Calculated properties

We ran r2SCAN+D3 on Cu2ZnSnSe4 (copper zinc tin selenide) (space group I-42m, no. 121) and found that its conventional cell volume (16 atoms) is 363.2 Å³. We ran DFT (r2SCAN) on RbNaNb2O6 (space group P4mm, no. 99) and found that its conventional cell volume is 143.3 Å³ and its number of formula units Z is 1. We ran r2SCAN+U on AuCrTiMoO6 (space group P1, no. 1) and found that its conventional cell volume (10 atoms) is 146.4 Å³. We ran SevenNet-0 (machine-learned potential) on TaNb3Au8 (space group Immm, no. 71) and found that its conventional cell volume is 425.3 Å³ and its number of atoms in the cell is 24. We ran PET-OMAD-S (machine-learned potential) on PtCuPSe2 (space group Cmc21) and found that its conventional cell volume (Z = 4) is 363.9 Å³. When GdFe6Ga6 (space group Immm, no. 71) is calculated with DFT (r2SCAN), the conventional cell volume is 371.5 Å³, the number of atoms in the cell is 26 and the volume per atom is 14.29 Å³. We ran DFT (PBEsol) on cubic perovskite lead(II) titanate and found that its conventional cell volume (5 atoms) is 60.30 Å³. We ran DFT (PBEsol) on BeCu2SiTe4 (space group I-42m, no. 121) and found that its conventional cell volume is 392.1 Å³ and its number of atoms in the cell is 16. When CrNi2In (space group Pm-3m, no. 221) is calculated with MACE-MPA-0 (machine-learned potential), the conventional cell volume (Z = 4) is 225.9 Å³ and the volume per atom is 14.12 Å³. When TlFeBr3 (space group Pnma, no. 62) is calculated with DFT (r2SCAN), the conventional cell volume (20 atoms) is 565.3 Å³. We ran DFT (PBEsol) on Sc3SiC (space group Pm-3m, no. 221) and found that its conventional cell volume (Z = 1) is 84.05 Å³. We ran RPBE on hexagonal lanthanum oxysulphide (space group P-3m1, no. 164) and found that its conventional cell volume is 102.4 Å³, its number of atoms in the cell is 5 and its volume per atom is 20.48 Å³.